When BiO₃Sc [R3m] is calculated with DFT-PBEsol, the unit cell volume (hexagonal axes, Z = 3) is 217.8 Å³ and the volume per atom is 14.52 Å³. We ran LDA+U on cubic F₃MgRb and found that its unit cell volume is 63.02 Å³ and its number of atoms in the cell is 5. We ran PET-OMat-S+D3(BJ) (machine-learned potential) on Sb8Te5S7 [Pm] and found that its unit cell volume (20 atoms) is 550.6 Å³. When CrB-type GeY is calculated with mBEEF, the unit cell volume (Z = 4) is 181.5 Å³. When RuSe2 [Pnnm] is calculated with MACE-MPA-0 (machine-learned potential), the unit cell volume is 113.4 Å³ and the number of atoms in the cell is 6. We ran r²SCAN+U on Co₄K₃O₈ [P4̄] and found that its unit cell volume is 240.2 Å³ and its number of atoms in the cell is 15. We ran HSE06+D3 on BaZn2Sb2 [Pnma] and found that its unit cell volume (20 atoms) is 525.4 Å³. We ran MACE-MPA-0 (machine-learned potential) on HfO₄Ti [Pc] and found that its unit cell volume (12 atoms) is 132.8 Å³. When Ca₃FeO₄ [Pm3̄m] is calculated with DFT (r2SCAN), the unit cell volume is 101.8 Å³ and the number of atoms in the cell is 8. We ran DFT (r2SCAN) on SbNbO4 [C2/c] and found that its unit cell volume (Z = 4) is 313.7 Å³. When Ru3Pt2Ni [C2/m] is calculated with DFT-PBEsol, the unit cell volume is 161.6 Å³ and the number of formula units Z is 2. When Ni₃O₆S [R3] is calculated with DFT (LDA) (remark: not the ground state), the unit cell volume (hexagonal axes, Z = 3) is 260.7 Å³. We ran DFT (LDA) on AlB₄Mn₂W [Pmmm] and found that its unit cell volume is 70.36 Å³ and its number of formula units Z is 1. When CoMoZn₂ [P4/mmm] is calculated with DFT-PBE, the unit cell volume (4 atoms) is 54.43 Å³ and the volume per atom is 13.61 Å³. We ran rigid-ion Morse (force field) on Fe₂O₃ [R3̄c] and found that its unit cell volume (hexagonal axes, Z = 6) is 285.1 Å³. When Ba2Sr2Zn4Si3Ge [I4mm] is calculated with DFT-PBEsol, the unit cell volume (24 atoms) is 569.5 Å³.